Computed values

r2SCAN run on lanthanum cobalt germanide La2Co2Ge [R-3m] finished: unit-cell volume (hexagonal axes) = 367.3 Å³, number of formula units Z = 3
r2SCAN run on lanthanum terbium gold arsenide La2TbAu2As4 [Cm] finished: unit-cell volume = 448.9 Å³, number of formula units Z = 2